{"formula": "rhombohedral PrOF", "xc": "r²SCAN", "remark": "4f levels left out", "energy above the hull (EAH) [meV atom⁻¹]": 0.0, "crystallographic density Dx [g/cm³]": 6.31, "experiment": "PrOF (phase not stated): density 6.4 g/cm³"}
{"formula": "Ti3SnO7", "sg": "P2_1/m, No. 11", "xc": "r2SCAN + SOC", "Seebeck coefficient along the most conductive principal axis at 900 K without doping [uV/K]": 128, "900 K undoped thermopower along the axis of third-highest σ [uV/K]": -427}
{"formula": "Pr2US5", "sg": "Pnma, No. 62", "xc": "r²SCAN", "Pugh's ratio B/G": 1.88, "longitudinal wave speed cL [km s⁻¹]": 4.63, "transverse elastic wave velocity vt [km s⁻¹]": 2.58, "average acoustic velocity [km s⁻¹]": 2.88, "Debye temperature θD [K]": 300, "theoretical minimum κL [W/(m·K)]": 0.67}
{"formula": "scandium orthoniobate", "sg": "Pnc2, No. 30", "xc": "r2SCAN+D3(BJ)-ATM", "remark": "doubtful", "directional harmonic mean hole mass ⟨1/mh*⟩⁻¹ [m_0]": 3.208}
{"formula": "C16H13NO4S", "sg": "P-1, No. 2", "xc": "r2SCAN+rVV10", "magnitude of the S quadrupole coupling constant [MHz]": 8.45, "max. NQR freq. (S) [MHz]": 4.33}
{"formula": "Na7NbO6", "sg": "R3, No. 146", "xc": "r2SCAN+D3(BJ)-ATM", "remark": "without LO-TO splitting", "highest Γ-point phonon frequency [cm^-1]": 666}
{"formula": "Mg2GeSe4", "sg": "Pnma, No. 62", "case": "Ge(i) defect, at the chemical potential limit most favorable to the defect", "xc": "r2SCAN with HSE06 band edges", "remark": "further charges may be stable", "defect formation energy at mid-gap [eV]": 2.02}
{"formula": "Na2CrNpO6", "sg": "P2_1/c, No. 14", "xc": "r2SCAN+U", "magnitude of the Cr quadrupole coupling constant [MHz]": 0.774, "max. NQR freq. (Cr) [MHz]": 0.426}
{"formula": "ordered In1.5Al0.5O3", "sg": "R-3, No. 148", "case": "H(i) defect, at the chemical potential limit most favorable to the defect", "xc": "r2SCAN with HSE06 band edges", "defect formation energy at mid-gap [eV]": 0.08}
{"formula": "TlOsH2Br8", "sg": "C2/m", "xc": "r2SCAN+rVV10", "computed minimum vertical gap between the valence and conduction bands [eV]": 0.64, "computed fundamental gap including spin–orbit effects [eV]": 0.46}
{"formula": "Sr2ZnAsN", "sg": "P2_1/m, No. 11", "case": "conduction electrons", "xc": "r2SCAN + SOC", "remark": "The undoped crystal's own electrons and holes change the coefficient by 10 μV/K or more up to 10¹⁸ per cm³ at 900 K, and the second set's often at heavier doping and lower temperature too. Those values hang on the gap, and on giving electrons and holes the same relaxation time. r2SCAN usually makes a gap too narrow", "thermoelectric power (TEP) at 900 K with doping of 1e+18 per cubic centimetre [uV/K]": -584, "thermoelectric power (TEP) at 900 K with doping of 1e+19 per cubic centimetre [uV/K]": -523, "thermoelectric power (TEP) at 900 K with doping of 1e+20 per cubic centimetre [uV/K]": -328, "thermoelectric power (TEP) at 900 K with doping of 1e+21 per cubic centimetre [uV/K]": -142}
{"formula": "Mn2GaN", "sg": "P63/mmc", "case": "double counting: following, bands: r2scan, kelvin: 600", "xc": "r2SCAN+DMFT at 600 K, paramagnetic", "gap in the paramagnetic DMFT spectral function [eV]": 0.0, "long-lived local magnetic moment (DMFT) [μB]": 2.85, "DMFT local moment μ_loc (instantaneous) [μB]": 3.25}
{"formula": "ordered KLiSe0.5S0.5", "sg": "P4mm, No. 99", "xc": "r²SCAN", "hole effective mass mh* in the (001) plane [m_0]": 1.0, "mh* along c [m_0]": 44}
{"formula": "TaV5Ru6", "sg": "Cmmm, No. 65", "xc": "r²SCAN", "resistivity × MFP, worst axis [×10⁻¹⁶ Ω m²]": 11.0, "transport spin polarisation [%]": -2}
{"formula": "SrMoON2", "sg": "Pmc2_1, No. 26", "xc": "r²SCAN", "average volume per atom [Å³ per atom]": 13.7}
{"formula": "Rh2MoO6(001) surface", "sg": "P4_2/mnm, No. 136", "case": "top layer half a plane of MoO2, then 2 O", "xc": "r²SCAN", "workfunction [eV]": 6.03}
{"formula": "α-aluminium oxide", "case": "Mg(Al) defect", "xc": "DD-RSH-CAM", "remark": "further charges may be stable", "zero-phonon line (ZPL) for electron capture at q = 0 [eV]": 7.83, "E_rel (e⁻ capture at q = 0) [eV]": 1.76, "average vibrational quantum for electron capture by a centre of charge 0 [meV]": 75, "lower-bound Huang-Rhys factor for capture of an electron by the defect with charge 0": 23.6, "classical barrier height Eb for radiationless electron capture at defect charge 0 [eV]": 5.24, "vertical emission energy for radiative electron capture by the 0 state [eV]": 6.07}
{"formula": "W2Ru5Ni", "sg": "Amm2, No. 38", "case": "+2% equibiaxial strain in (001), other strain components zero", "xc": "MS-B86bl", "remark": "doubtful: the average over energy may be far from the value at the Fermi level itself, and can even change the other way", "density of states N(E) averaged over approximately EF ± 0.2 eV [states/eV per atom]": 0.678}
{"formula": "Ni2RhPt8", "sg": "P-1, No. 2", "xc": "r²SCAN", "shortest Ni–Pt distance [angstrom]": 2.63, "shortest Pt–Pt distance [angstrom]": 2.68, "shortest Rh–Pt distance [angstrom]": 2.70}
{"formula": "Ac3As2Se", "sg": "Immm, No. 71", "xc": "r2SCAN+rVV10", "average volume per atom [Å³ per atom]": 32.4}
{"formula": "Ti6NiSb2", "sg": "P-62m, No. 189", "xc": "r²SCAN", "resistivity × MFP, worst axis [×10⁻¹⁶ Ω m²]": 103}
{"formula": "Zr5MnSb3", "sg": "P-62m", "xc": "r²SCAN", "PDOS(EF) of zirconium 4d orbitals per eV per atom of Zr": 0.71, "PDOS(EF) of manganese 3d orbitals per eV per atom of Mn": 0.94, "PDOS(EF) of antimony 5s orbitals per eV per atom of Sb": 0.009, "PDOS(EF) of antimony 5p orbitals per eV per atom of Sb": 0.069}
{"formula": "CaZnNiF6", "sg": "P4_2nm, No. 102", "xc": "r2SCAN+U", "Pugh's ratio B/G": 3.11, "longitudinal wave speed cL [km s⁻¹]": 5.95, "transverse elastic wave velocity vt [km s⁻¹]": 2.82, "average acoustic velocity [km s⁻¹]": 3.18, "Debye temperature θD [K]": 405, "theoretical minimum κL [W/(m·K)]": 1.2}
{"formula": "Nb2C", "sg": "P-3m1", "case": "dilute Ge solute", "xc": "r²SCAN", "solution energy of Ge on the C site [eV]": 2.29, "C-site substitutional solution enthalpy of Ge at solute saturation [eV]": 3.82, "ΔV per Ge-for-C substitution [Å3]": 12.0}